At the r2SCAN level, the Mössbauer hyperfine parameters of 57Fe in Li$_4$Fe$_2$Cr$_3$Ti$_3$O$_{16}$ (space group P1, triclinic) shows a mean isomer shift δ (vs. α-Fe) of 0.55 mm/s.